DFT results

According to SCAN+rVV10, Hf2NbAl in P4/mmm has a volume of the conventional unit cell of 75.04 Å³, a number of formula units Z of 1 and a volume per atom of 18.76 Å³.
At the LDA level, scheelite-type NaO4I in I4_1/a, No. 88 shows a volume of the unit cell of 307.5 Å³ and a number of atoms in the cell of 24.
According to HSE06, orthorhombic GaAlIn2SbAs3 in Pmm2, No. 25 has a unit-cell volume of 216.3 Å³ and a number of formula units Z of 1.
According to GFN1-xTB (tight binding), triclinic Al5InAs3P3 in P1, No. 1 has a conventional cell volume of 265.8 Å³ and a number of formula units Z of 1.
At the r²SCAN+rVV10 level, Na2ZnGe2Se6 in I4/mcm shows a volume of the conventional unit cell (44 atoms) of 1123 Å³.
According to r²SCAN+U, epsilon-FeO(OH) has a cell volume (8 atoms) of 66.48 Å³.
At the LDA level, rhombohedral ordered Ba0.5Sr0.5HfO3 in R3, No. 146 shows a unit cell volume (hexagonal axes, 30 atoms) of 440.7 Å³ and a volume per atom of 14.69 Å³.
At the PBE level, tetragonal SmPd2Ga2 in I4/mmm, No. 139 shows a unit cell volume of 196.0 Å³ and a number of atoms in the cell of 10.
According to PET-OMAD-S (machine-learned potential), tetragonal Hf4CN3 in I4/mmm, No. 139 has a conventional cell volume (16 atoms) of 185.2 Å³.
According to r2SCAN, tetragonal HfTiFe2Ir2Ga2 in P-4m2, No. 115 has a unit-cell volume of 110.9 Å³ and a number of formula units Z of 1.
According to PBEsol, BaHfZn2 in P4/mmm has a unit cell volume (Z = 1) of 90.38 Å³ and a volume per atom of 22.60 Å³.
At the RPBE level, trigonal Pd3AuBiSn in P3m1, No. 156 shows a unit cell volume of 116.9 Å³ and a number of atoms in the cell of 6.
At the r²SCAN+SOC level, cubic Li3VO4 in I-43m, No. 217 shows a unit cell volume (64 atoms) of 533.4 Å³ and a volume per atom of 8.335 Å³.
According to PBEsol, tetragonal Sr2PdH4 in I4/mmm, No. 139 has a unit cell volume (14 atoms) of 200.8 Å³ and a volume per atom of 14.34 Å³.
At the r²SCAN+rVV10 level, orthorhombic NbO2Br in Pnma, No. 62 shows a conventional cell volume of 276.8 Å³, a number of atoms in the cell of 16 and a volume per atom of 17.30 Å³.
According to rVV10, NbTe3 in Cmcm has a cell volume of 446.8 Å³ and a number of formula units Z of 4.